PuOs2 (space group P63/mmc) / DFT (r2SCAN) / Pu 6d partial density of states at the Fermi level per eV per Pu atom: 0.33 / Pu 5f partial density of states at the Fermi level per eV per Pu atom: 1.64 / Os 5d partial density of states at the Fermi level per eV per Os atom: 0.77
tetragonal VPd$_9$Sn$_2$ (space group P4/mmm, tetragonal) / DFT (r2SCAN) / V 3d partial density of states at the Fermi level per eV per V atom: 1.01 / Pd 4d partial density of states at the Fermi level per eV per Pd atom: 0.16 / Sn 5s partial density of states at the Fermi level per eV per Sn atom: 0.034 / Sn 5p partial density of states at the Fermi level per eV per Sn atom: 0.26
cubic Pu$_3$PbH (space group Pm$\bar{3}$m, cubic) / DFT (r2SCAN) / Pu 6d partial density of states at the Fermi level per eV per Pu atom: 0.22 / Pu 5f partial density of states at the Fermi level per eV per Pu atom: 3.74 / Pb 6s partial density of states at the Fermi level per eV per Pb atom: 0.010 / Pb 6p partial density of states at the Fermi level per eV per Pb atom: 0.11 / H 1s partial density of states at the Fermi level per eV per H atom: 0.002
TaRuRhGa (space group I-4m2) / DFT (r2SCAN) / Ta 5d partial density of states at the Fermi level per eV per Ta atom: 0.27 / Ru 4d partial density of states at the Fermi level per eV per Ru atom: 0.29 / Rh 4d partial density of states at the Fermi level per eV per Rh atom: 0.26 / Ga 4s partial density of states at the Fermi level per eV per Ga atom: 0.014 / Ga 4p partial density of states at the Fermi level per eV per Ga atom: 0.13
MoCr2Ga (space group Ama2) / DFT (r2SCAN) / Mo 4d partial density of states at the Fermi level per eV per Mo atom: 0.53 / Cr 3d partial density of states at the Fermi level per eV per Cr atom: 0.53 / Ga 4s partial density of states at the Fermi level per eV per Ga atom: 0.015 / Ga 4p partial density of states at the Fermi level per eV per Ga atom: 0.15
hexagonal CaAu$_2$ (space group P6/mmm, hexagonal) / DFT (r2SCAN) / Ca 3d partial density of states at the Fermi level per eV per Ca atom: 0.26 / Au 5d partial density of states at the Fermi level per eV per Au atom: 0.048
rhombohedral Ti$_2$AsSe$_2$ (space group R$\bar{3}$m, rhombohedral) / r2SCAN+rVV10 / Ti 3d partial density of states at the Fermi level per eV per Ti atom: 0.97 / As 4s partial density of states at the Fermi level per eV per As atom: 0.014 / As 4p partial density of states at the Fermi level per eV per As atom: 0.084 / Se 4p partial density of states at the Fermi level per eV per Se atom: 0.18
Mg4TiAu5 (space group Pmmm) / DFT (r2SCAN) / Ti 3d partial density of states at the Fermi level per eV per Ti atom: 1.25 / Au 5d partial density of states at the Fermi level per eV per Au atom: 0.061
Fe8Co2Ge (space group C2/m) / DFT (r2SCAN) / Fe 3d partial density of states at the Fermi level per eV per Fe atom: 0.46 / Co 3d partial density of states at the Fermi level per eV per Co atom: 0.29 / Ge 4s partial density of states at the Fermi level per eV per Ge atom: 0.066 / Ge 4p partial density of states at the Fermi level per eV per Ge atom: 0.25
cubic NaEuPd$_4$ (space group F$\bar{4}$3m, cubic) / DFT (r2SCAN) / Eu 5d partial density of states at the Fermi level per eV per Eu atom: 0.13 / Eu 4f partial density of states at the Fermi level per eV per Eu atom: 4.54 / Pd 4d partial density of states at the Fermi level per eV per Pd atom: 0.39
W2Co5Rh (space group Amm2) / DFT (r2SCAN) / W 5d partial density of states at the Fermi level per eV per W atom: 0.33 / Co 3d partial density of states at the Fermi level per eV per Co atom: 0.61 / Rh 4d partial density of states at the Fermi level per eV per Rh atom: 0.39
hexagonal SrPd$_3$Pt$_2$ (space group P6/mmm, hexagonal) / DFT (r2SCAN) / Sr 4d partial density of states at the Fermi level per eV per Sr atom: 0.16 / Pd 4d partial density of states at the Fermi level per eV per Pd atom: 0.90 / Pt 5d partial density of states at the Fermi level per eV per Pt atom: 0.71
VCuAu (space group P4/nmm) / DFT (r2SCAN) / V 3d partial density of states at the Fermi level per eV per V atom: 0.96 / Cu 3d partial density of states at the Fermi level per eV per Cu atom: 0.091 / Au 5d partial density of states at the Fermi level per eV per Au atom: 0.12
orthorhombic Sr$_2$In$_3$Bi$_3$ (space group Pmmm, orthorhombic) / r2SCAN+rVV10 / Sr 4d partial density of states at the Fermi level per eV per Sr atom: 0.25 / In 5s partial density of states at the Fermi level per eV per In atom: 0.089 / In 5p partial density of states at the Fermi level per eV per In atom: 0.27 / Bi 6s partial density of states at the Fermi level per eV per Bi atom: 0.026 / Bi 6p partial density of states at the Fermi level per eV per Bi atom: 0.41
tetragonal Hf$_5$AlPb$_2$ (space group I4/mcm, tetragonal) / DFT (r2SCAN) / Hf 5d partial density of states at the Fermi level per eV per Hf atom: 1.08 / Al 3p partial density of states at the Fermi level per eV per Al atom: 0.14 / Pb 6s partial density of states at the Fermi level per eV per Pb atom: 0.010 / Pb 6p partial density of states at the Fermi level per eV per Pb atom: 0.12
monoclinic Y$_2$Ru$_2$Al (space group C2/c, monoclinic) / DFT (r2SCAN) / Y 4d partial density of states at the Fermi level per eV per Y atom: 0.40 / Ru 4d partial density of states at the Fermi level per eV per Ru atom: 0.85 / Al 3p partial density of states at the Fermi level per eV per Al atom: 0.34
orthorhombic BaYCuSi$_3$ (space group Fmmm, orthorhombic) / DFT (r2SCAN) / Ba 5d partial density of states at the Fermi level per eV per Ba atom: 0.72 / Y 4d partial density of states at the Fermi level per eV per Y atom: 0.94 / Cu 3d partial density of states at the Fermi level per eV per Cu atom: 0.081 / Si 3p partial density of states at the Fermi level per eV per Si atom: 0.21
tetragonal Y$_5$MgCu$_4$ (space group P4/mmm, tetragonal) / DFT (r2SCAN) / Y 4d partial density of states at the Fermi level per eV per Y atom: 0.88 / Cu 3d partial density of states at the Fermi level per eV per Cu atom: 0.10
HfTi2Zn (space group P4/mmm) / DFT (r2SCAN) / Hf 5d partial density of states at the Fermi level per eV per Hf atom: 0.68 / Ti 3d partial density of states at the Fermi level per eV per Ti atom: 1.05 / Zn 3d partial density of states at the Fermi level per eV per Zn atom: 0.017
tetragonal MnAl$_3$ (space group P4$_2$/mnm, tetragonal) / DFT (r2SCAN) / Mn 3d partial density of states at the Fermi level per eV per Mn atom: 0.20 / Al 3p partial density of states at the Fermi level per eV per Al atom: 0.054
monoclinic Nd$_2$Re$_3$B$_6$ (space group C2/c, monoclinic) / DFT (r2SCAN) / Nd 5d partial density of states at the Fermi level per eV per Nd atom: 0.35 / Re 5d partial density of states at the Fermi level per eV per Re atom: 0.87 / B 2p partial density of states at the Fermi level per eV per B atom: 0.12
orthorhombic SrAu$_6$Bi$_2$ (space group Immm, orthorhombic) / DFT (r2SCAN) / Sr 4d partial density of states at the Fermi level per eV per Sr atom: 0.31 / Au 5d partial density of states at the Fermi level per eV per Au atom: 0.078 / Bi 6s partial density of states at the Fermi level per eV per Bi atom: 0.019 / Bi 6p partial density of states at the Fermi level per eV per Bi atom: 0.73
cubic AgIn$_7$ (space group Fm$\bar{3}$m, cubic) / DFT (r2SCAN) / Ag 4d partial density of states at the Fermi level per eV per Ag atom: 0.047 / In 5s partial density of states at the Fermi level per eV per In atom: 0.13 / In 5p partial density of states at the Fermi level per eV per In atom: 0.29
orthorhombic Pd$_{14}$PtTe (space group Amm2, orthorhombic) / DFT (r2SCAN) / Pd 4d partial density of states at the Fermi level per eV per Pd atom: 1.30 / Pt 5d partial density of states at the Fermi level per eV per Pt atom: 1.25 / Te 5s partial density of states at the Fermi level per eV per Te atom: 0.098 / Te 5p partial density of states at the Fermi level per eV per Te atom: 0.42
orthorhombic NbFeSi (space group Pnma, orthorhombic) / DFT (r2SCAN) / Nb 4d partial density of states at the Fermi level per eV per Nb atom: 0.74 / Fe 3d partial density of states at the Fermi level per eV per Fe atom: 0.82 / Si 3p partial density of states at the Fermi level per eV per Si atom: 0.12
hexagonal Zr$_2$Fe$_3$Ga (space group P6$_3$/mmc, hexagonal) / DFT (r2SCAN) / Zr 4d partial density of states at the Fermi level per eV per Zr atom: 0.94 / Fe 3d partial density of states at the Fermi level per eV per Fe atom: 0.64 / Ga 4s partial density of states at the Fermi level per eV per Ga atom: 0.049 / Ga 4p partial density of states at the Fermi level per eV per Ga atom: 0.26
orthorhombic LaCuZn (space group Pnma, orthorhombic) / DFT (r2SCAN) / La 5d partial density of states at the Fermi level per eV per La atom: 1.00 / La 4f partial density of states at the Fermi level per eV per La atom: 0.10 / Cu 3d partial density of states at the Fermi level per eV per Cu atom: 0.079 / Zn 3d partial density of states at the Fermi level per eV per Zn atom: 0.009
tetragonal NbMnPt$_2$ (space group P4/mmm, tetragonal) / DFT (r2SCAN) / Nb 4d partial density of states at the Fermi level per eV per Nb atom: 0.44 / Mn 3d partial density of states at the Fermi level per eV per Mn atom: 0.23 / Pt 5d partial density of states at the Fermi level per eV per Pt atom: 0.14
triclinic ZnGa$_5$Al$_2$ (space group P$\bar{1}$, triclinic) / DFT (r2SCAN) / Zn 3d partial density of states at the Fermi level per eV per Zn atom: 0.012 / Ga 4s partial density of states at the Fermi level per eV per Ga atom: 0.11 / Ga 4p partial density of states at the Fermi level per eV per Ga atom: 0.23 / Al 3p partial density of states at the Fermi level per eV per Al atom: 0.19
NbNiGe (space group I4/mmm) / DFT (r2SCAN) / Nb 4d partial density of states at the Fermi level per eV per Nb atom: 0.58 / Ni 3d partial density of states at the Fermi level per eV per Ni atom: 0.29 / Ge 4s partial density of states at the Fermi level per eV per Ge atom: 0.014 / Ge 4p partial density of states at the Fermi level per eV per Ge atom: 0.052
BaSrMg10 (space group Pmmm) / DFT (r2SCAN) / Ba 5d partial density of states at the Fermi level per eV per Ba atom: 1.35 / Sr 4d partial density of states at the Fermi level per eV per Sr atom: 1.07
cubic TaFe$_4$Ir (space group F$\bar{4}$3m, cubic) / DFT (r2SCAN) / Ta 5d partial density of states at the Fermi level per eV per Ta atom: 1.14 / Fe 3d partial density of states at the Fermi level per eV per Fe atom: 0.91 / Ir 5d partial density of states at the Fermi level per eV per Ir atom: 1.04